First-principles data

Q: What does r2SCAN give for Sb₅Ti₁₀Zn in I422?
A: The DOS(EF) (with SOC) is 0.82 per eV per atom.

Q: What does PBEsol give for ordered AlP₀.₄As₀.₆ in Cm (P = 6 GPa)?
A: The V/N is 20.4 Å3/atom.

Task: estimate the r2SCAN with HSE06 band edges result for N on O's site in SrTiO3 in Imma (site 8g at 0.25 0.51 0.25) (remark: further charges may be stable; By its imaginary polar vibration the perfect crystal would distort at 0 K, and these numbers are for the undistorted form).
Answer: unpaired electron number in the q = +3 state 2, unpaired electron number in the q = +2 state 1 and unpaired electron number in the q = -1 state 0.00

Task: estimate the HSE06 result for BiO₃Sc in C2/c.
Answer: theoretical bandgap energy 3.89 eV

Q: What does HSE06 give for interstitial Ag in amorphous WO3 (mean over sites) (remark: this method failed its lab check; a learned potential made the glass; the carrier often lies away from the defect)?
A: The (3+/2+) CTL above the VBM is 1.48 eV, the (3+/2+) CTL below the CBM is 2.29 eV, the (1+/0) CTL above the VBM is 3.31 eV, the (1+/0) CTL below the CBM is 0.45 eV, the (0/1−) CTL above the VBM is 3.49 eV and the (0/1−) CTL below the CBM is 0.28 eV.

Q: What does SevenNet-0 (machine-learned potential) give for Pb₂S₄Si in Ama2?
A: The B0 is 22 GPa.

Q: What does r2SCAN+U give for Al3CrO6 in P21/m?
A: The G is 103 GPa and the E-modulus is 265 GPa.

Task: estimate the r2SCAN result for ErRu₄ScZr₂ in P4/mmm.
Answer: G 78 GPa and E-modulus 202 GPa